PBEsol run on Nb6AlSi2C3 in Cmcm finished: unit cell volume = 662.0 Å³, number of formula units Z = 4
r2SCAN+rVV10 run on C12H11BrO4S in P-1 finished: unit cell volume (58 atoms) = 606.1 Å³, volume per atom = 10.45 Å³
r2SCAN+D3(BJ) run on HfZrTaS6 in P3m1 finished: unit cell volume = 192.1 Å³, number of atoms in the cell = 9
r²SCAN run on BeCd3Se4 in R3m finished: unit cell volume (hexagonal axes, 24 atoms) = 620.7 Å³
r²SCAN run on Ti3Cu in Pm-3m finished: unit-cell volume (4 atoms) = 62.23 Å³
LDA run on B2 AuZn finished: cell volume V = 29.81 Å³, number of atoms in the cell = 2
r²SCAN run on Pd3Ga in I4/mmm finished: volume of the conventional unit cell (8 atoms) = 117.3 Å³, volume per atom = 14.66 Å³
PET-OMat-S (machine-learned potential) run on Si3CSn2 in P3m1 finished: volume of the conventional unit cell (6 atoms) = 127.7 Å³, volume per atom = 21.28 Å³
TM run on YAuSi in Cmc21 finished: cell volume (12 atoms) = 239.5 Å³
r²SCAN run on CoNi2Pt9 in P4/mmm finished: conventional cell volume = 172.3 Å³, number of formula units Z = 1
PBEsol run on ordered Mg0.4Zn0.6Se in R3m finished: conventional cell volume (hexagonal axes) = 713.9 Å³, number of atoms in the cell = 30
r²SCAN run on MnNiAs in P4/nmm finished: cell volume = 83.70 Å³, number of atoms in the cell = 6
r²SCAN run on ZrNb2Ru3 in P4/mmm finished: cell volume (6 atoms) = 97.86 Å³
rVV10 run on ZrWSe4 in P2/m finished: conventional cell volume (Z = 1) = 139.3 Å³, volume per atom = 23.22 Å³
r²SCAN run on Ca3Fe2Si3O12 in Ia-3d finished: unit cell volume = 1757 Å³, number of formula units Z = 8
r2SCANh run on Ba12Sr4Ti15GeO48 in Cm finished: volume of the unit cell = 2008 Å³, number of atoms in the cell = 160